Compound	Symmetry	Theory	Remark	Result
FeBiBa₂S₅	Pnma, no. 62	r2SCAN+D4	-	volume of the conventional unit cell 960.5 Å³; number of formula units Z 4
Pt₅Cr	P6̄2m, no. 189	r²SCAN	not the ground state	unit cell volume 90.72 Å³; number of formula units Z 1
Pt₂ZrLaGe₂	P3̄m1, no. 164	HSE	-	cell volume 120.2 Å³; number of atoms in the cell 6; volume per atom 20.04 Å³
Mg3Sb2P4	P-43m	PET-OMAD-S (machine-learned potential)	-	unit-cell volume (9 atoms) 225.3 Å³
Ba4Pt2ZnCuSb4	Imm2	MACE-MPA-0 (machine-learned potential)	-	cell volume V 729.7 Å³; number of formula units Z 2; volume per atom 30.40 Å³
AlY₃O₆	R3̄, no. 148	HSE	-	unit cell volume (hexagonal axes) 778.8 Å³; number of formula units Z 6; volume per atom 12.98 Å³
CaPbW2O8	I-4	r²SCAN	-	conventional cell volume (24 atoms) 337.7 Å³; volume per atom 14.07 Å³
Ga₄SiO₄	I4̄, no. 82	SevenNet-l3i5 (machine-learned potential)	-	unit cell volume 290.1 Å³; number of formula units Z 2
Ti₂N₂O	Cmc2₁, no. 36	GGA-PBEsol	-	volume of the conventional unit cell (20 atoms) 324.8 Å³
B2 TiRu	-	GGA-PBE	-	unit-cell volume (Z = 1) 29.23 Å³
Fr₃HBr₂	P3̄m1, no. 164	HSEsol	-	unit cell volume (Z = 1) 263.9 Å³
InScGaN₃	I4mm, no. 107	PET-MAD-S 1.6 (machine-learned potential)	-	unit cell volume (Z = 2) 134.3 Å³
TiHfO₄	P2/c, no. 13	PET-OMat-S (machine-learned potential)	-	unit cell volume 155.3 Å³; number of atoms in the cell 12; volume per atom 12.94 Å³
La7Al	P4/mmm	r²SCAN	-	volume of the unit cell (8 atoms) 271.0 Å³
MnAgF₃	Pm3̄m, no. 221	MACE-MPA-0 (machine-learned potential)	not the ground state	unit cell volume (Z = 1) 73.29 Å³; volume per atom 14.66 Å³
HgTl₂I₄	P2₁, no. 4	r2SCAN+rVV10	-	volume of the unit cell 560.1 Å³; number of atoms in the cell 14; volume per atom 40.01 Å³
ZnCd₄Se₅	Imm2, no. 44	PET-MAD-S 1.6 (machine-learned potential)	-	unit cell volume 550.0 Å³; number of atoms in the cell 20; volume per atom 27.50 Å³
AlScO3	P3m1	MACE-MPA-0 (machine-learned potential)	-	unit cell volume 58.36 Å³; number of formula units Z 1; volume per atom 11.67 Å³
KHg2F6	C2/m	r2SCAN+rVV10	-	unit cell volume (Z = 2) 338.4 Å³
TiVS3	P21/m	r²SCAN	-	volume of the unit cell 175.6 Å³; number of atoms in the cell 10
BiSbP₆	P2₁3, no. 198	r²SCAN	-	cell volume 1120 Å³; number of formula units Z 4
CdPbBr₄	P2/c, no. 13	r2SCAN+rVV10	-	unit cell volume (12 atoms) 368.2 Å³; volume per atom 30.68 Å³
Zn3BN3	P31c	r²SCAN	-	unit cell volume (Z = 4) 350.0 Å³
Ti₂TaHfGe₄Si₄	C222, no. 21	GGA-PBEsol	-	unit cell volume 365.5 Å³; number of formula units Z 2
Ta2Ru	P-3m1	r²SCAN	-	unit cell volume 97.85 Å³; number of atoms in the cell 6
CuNb₄Si	P4/mcc, no. 124	r2SCAN+rVV10	-	volume of the unit cell 192.6 Å³; number of atoms in the cell 12
Sn₃CaSrO₈	Cm, no. 8	B3LYP	-	volume of the unit cell 384.1 Å³; number of formula units Z 2
InAl2GaSb4	Pmm2	GGA-PBE	-	unit cell volume 252.8 Å³; number of formula units Z 1
Ga₄SbAs₃	Cm, no. 8	r²SCAN	-	unit cell volume 387.7 Å³; number of atoms in the cell 16; volume per atom 24.23 Å³
NaLi2Zn3P3	R3m	r2SCAN+rVV10	-	cell volume (hexagonal axes, 27 atoms) 425.5 Å³
ikunolite (Bi₄S₃)	-	optB86b-vdW	-	unit cell volume (hexagonal axes) 592.8 Å³; number of atoms in the cell 21; volume per atom 28.23 Å³
Tl₃RbCs₂Cl₆	C2/m, no. 12	r2SCAN+rVV10	-	unit cell volume 851.5 Å³; number of formula units Z 2